{"formula": "Cmce Ba5Sb4(100) on P4mm BaTiO3(100)", "xc": "r²SCAN+rVV10", "work of separation (WoS) [J m⁻²]": 1.22, "closest atomic contact across the interface [Å]": 2.57, "dipole potential step across the interface [eV]": 0.458}
{"formula": "Fm3̄m NaF(100)/F4̄3m YNiBi(100) interface", "xc": "r²SCAN+rVV10", "work of separation (WoS) [J m⁻²]": 0.389, "closest atomic contact across the interface [Å]": 2.48, "dipole potential step across the interface [eV]": -2.57}